Formula  Space group  System  Method  Remark  Result
In7GeIrO8  F-43m  F on O's site, site 16e at 0.6 0.6 0.6  r2SCAN with HSE06 band edges  -  (+/0) thermodynamic transition level above the valence band edge 1.38 eV; (+/0) thermodynamic transition level below the conduction band edge 0.01 eV
RbPaS3  Pm-3m  interstitial Rb  DD-RSH-CAM  further charges may be stable  (+/0) thermodynamic transition level above the valence band edge 1.35 eV; (+/0) thermodynamic transition level below the conduction band edge 0.94 eV
BaSb2B2O7  R32  Be on B's site  r2SCAN with HSE06 band edges  further charges may be stable  (0/−) thermodynamic transition level above the valence band edge 0.78 eV; (0/−) thermodynamic transition level below the conduction band edge 2.81 eV
monoclinic AsP  C2/m, #12  Si at the P position  HSE06  further charges may be stable  (+/0) thermodynamic transition level above the valence band edge 0.08 eV; (+/0) thermodynamic transition level below the conduction band edge 0.19 eV
rhombohedral indium gallium zinc oxide  R3m, #160  Sr at the In position  DD-RSH-CAM  further charges may be stable  (0/−) thermodynamic transition level above the valence band edge 1.66 eV; (0/−) thermodynamic transition level below the conduction band edge 2.81 eV
orthorhombic calcium titanate  -  Li at the Ca position  r2SCAN with HSE06 band edges  further charges may be stable; By its imaginary polar vibration the perfect crystal would distort at 0 K, and these numbers are for the undistorted form  (2+/−) thermodynamic transition level above the valence band edge 0.81 eV; (2+/−) thermodynamic transition level below the conduction band edge 3.11 eV
monoclinic Cu2SiSe3  Cc, #9  Mg at the Cu position, on the 4a site, fractional coordinates 0, 0.09, 0  HSE06  -  (+/0) thermodynamic transition level above the valence band edge 1.38 eV; (+/0) thermodynamic transition level below the conduction band edge 0.01 eV
h-boron nitride  P63/mmc, #194  Be at the B position paired with C at the N position  r2SCAN  -  (+/0) thermodynamic transition level above the valence band edge -0.04 eV; (0/−) thermodynamic transition level above the valence band edge 1.41 eV; (−/2−) thermodynamic transition level above the valence band edge 3.03 eV
cubic Ag3TaS4  P-43m, #215  S interstitial  HSE06  further charges may be stable  (0/2−) thermodynamic transition level above the valence band edge 2.53 eV; (0/2−) thermodynamic transition level below the conduction band edge 0.25 eV
tetragonal ordered Mg0.2Cd0.8S  I-4, #82  vacancy on the Cd sublattice  HSE06  further charges may be stable  (4+/2+) thermodynamic transition level above the valence band edge 0.05 eV; (4+/2+) thermodynamic transition level below the conduction band edge 2.54 eV; (2+/0) thermodynamic transition level above the valence band edge 0.85 eV; (2+/0) thermodynamic transition level below the conduction band edge 1.74 eV; (0/2−) thermodynamic transition level above the valence band edge 1.30 eV; (0/2−) thermodynamic transition level below the conduction band edge 1.29 eV
AgMgGaF6  P-31c  Pr on Ag's site  DD-RSH-CAM  further charges may be stable; 4f levels left out  (2+/+) thermodynamic transition level above the valence band edge 6.99 eV; (2+/+) thermodynamic transition level below the conduction band edge 1.64 eV
rhombohedral InGeSe  R-3m, #166  I at the Se position  r2SCAN+rVV10 with HSE06 band edges  -  (+/0) thermodynamic transition level above the valence band edge 0.74 eV; (+/0) thermodynamic transition level below the conduction band edge 0.01 eV
diamond cubic silicon  -  substitutional C paired with an interstitial Co atom  HSE06  -  (+/0) thermodynamic transition level above the valence band edge 0.53 eV; (+/0) thermodynamic transition level below the conduction band edge 0.61 eV
trigonal yttrium oxyfluoride  -  interstitial Mo atom  r2SCAN with HSE06 band edges  further charges may be stable  (6+/5+) thermodynamic transition level above the valence band edge 0.81 eV; (6+/5+) thermodynamic transition level below the conduction band edge 5.83 eV; (5+/4+) thermodynamic transition level above the valence band edge 0.90 eV; (5+/4+) thermodynamic transition level below the conduction band edge 5.74 eV; (4+/3+) thermodynamic transition level above the valence band edge 1.90 eV; (4+/3+) thermodynamic transition level below the conduction band edge 4.74 eV
rhombohedral barium hexafluorostannate  R-3, #148  Sn interstitial  HSE06  further charges may be stable  (4+/2+) thermodynamic transition level above the valence band edge 3.29 eV; (4+/2+) thermodynamic transition level below the conduction band edge 4.56 eV; (2+/0) thermodynamic transition level above the valence band edge 5.24 eV; (2+/0) thermodynamic transition level below the conduction band edge 2.61 eV
tetragonal ordered CuIn0.5Ga0.5S2  I-4, #82  interstitial H atom  r2SCAN with HSE06 band edges  -  (+/−) thermodynamic transition level above the valence band edge 1.25 eV; (+/−) thermodynamic transition level below the conduction band edge 0.42 eV
Ga2Si2O7  P21/c  interstitial Ga  r2SCAN with HSE06 band edges  further charges may be stable  (3+/+) thermodynamic transition level above the valence band edge 3.59 eV; (3+/+) thermodynamic transition level below the conduction band edge 2.24 eV
monoclinic zirconia  -  Sr at the Zr position paired with an interstitial F atom  r2SCAN  Sr_Zr–F_i(-1) can rearrange into a lower defect; the host may rearrange around Sr_Zr–F_i(-1); Sr_Zr–F_i can rearrange into a lower defect  (−/3−) thermodynamic transition level above the valence band edge 1.42 eV
α-quartz silica  P3221, #154  As at the Si position paired with C at the O position  HSE06  As_Si–C_O(-3) has rearranged away from the named sites; the host may rearrange around As_Si–C_O(-3); As_Si–C_O(-3) may not be converged; As_Si–C_O can rearrange into a lower defect  (−/3−) thermodynamic transition level above the valence band edge 6.95 eV; (−/3−) thermodynamic transition level below the conduction band edge 0.83 eV
monoclinic Tm4O4(BO3)Cl  P21/c, #14  Eu at the Tm position, crystallographic site 4e, x/a = 0.32, y/b = 0.61, z/c = 0.78  HSE06  4f levels left out  (+/0) thermodynamic transition level above the valence band edge 0.25 eV; (+/0) thermodynamic transition level below the conduction band edge 6.28 eV; (0/−) thermodynamic transition level above the valence band edge 3.85 eV; (0/−) thermodynamic transition level below the conduction band edge 2.68 eV; (−/2−) thermodynamic transition level above the valence band edge 6.20 eV; (−/2−) thermodynamic transition level below the conduction band edge 0.34 eV
lanthanum hafnate pyrochlore  -  Nb at the Hf position  HSE06  -  (+/0) thermodynamic transition level above the valence band edge 4.06 eV; (+/0) thermodynamic transition level below the conduction band edge 1.92 eV; (2−/3−) thermodynamic transition level above the valence band edge 5.33 eV
kesterite Ag2ZnSnTe4  -  vacancy on the Ag sublattice, on the 2a site, fractional coordinates 0, 0, 0  HSE06  -  (0/−) thermodynamic transition level above the valence band edge 0.04 eV; (0/−) thermodynamic transition level below the conduction band edge 0.84 eV
orthorhombic ordered In0.2Al0.8Sb  Imm2, #44  Si at the Al position, Wyckoff 4d, x = 0, y = 0.4, z = 1.0  HSE06  -  (+/0) thermodynamic transition level above the valence band edge 1.40 eV; (+/0) thermodynamic transition level below the conduction band edge 0.20 eV; (0/−) thermodynamic transition level above the valence band edge 1.41 eV; (0/−) thermodynamic transition level below the conduction band edge 0.19 eV
monoclinic Hf2TiS6  C2/m, #12  Nb at the Hf position  r2SCAN+rVV10 with HSE06 band edges  -  (+/0) thermodynamic transition level above the valence band edge 0.87 eV; (+/0) thermodynamic transition level below the conduction band edge 0.44 eV